PuFr₅O₆ (space group C2/m) by r2SCAN+rVV10 -> m_h* along [101] 1.6 m0, hole mass along the b-axis 1.8 m0, hole mass along an axis tilted 3° from [101̄] 3.7 m0
CuMg(SeO3)2 (space group C2/m) by r2SCAN -> m_h* (3° from c*) 14 m0, hole mass along the b-axis 16 m0, hole eff. mass (3° from a) 46 m0
Ca2CeMoO6 (space group P21/c) by r2SCAN+U -> hole mass along the b-axis 1.5 m0, a-axis hole mass m_h,a 2.1 m0, effective hole mass along the ab-plane normal 16 m0
PuMnCl₆ (space group C2/m) by r2SCAN+U+rVV10 -> hole mass along an axis tilted 5° from [101] 1.4 m0, hole mass along an axis tilted 5° from [101̄] 7.6 m0, hole mass along the b-axis 12 m0
NaCrS₂O₈ (space group C2/m) by r2SCAN+U -> a-axis hole mass m_h,a 4.1 m0, hole mass along the b-axis 6.9 m0
PdBrCl₃ (space group P1) by r2SCAN+rVV10 -> m_h* along [011] 2.0 m0, valence-band hole effective mass at an angle of 5° to the reciprocal axis a* 6.7 m0, hole mass along an axis tilted 9° from [011̄] 33 m0
GaK₂I₅ (space group I4mm) by r2SCAN+rVV10 -> hole effective mass in the ab plane 0.75 m0, c-axis hole mass m_h,c 3.5 m0
TaSrKS₄ (space group P2₁/m) by r2SCAN+rVV10 -> hole mass along the b-axis 0.54 m0, m_h* along [101̄] 2.8 m0, hole mass along an axis tilted 13° from [101] 9.8 m0